DFT results

With r2SCAN, we obtain for tetragonal Pd5AgP (P4/mmm, No. 123) a nearest-neighbour bond length d(Pd–P) of 2.41 Å and a nearest-neighbour bond length d(Pd–Ag) of 2.78 Å.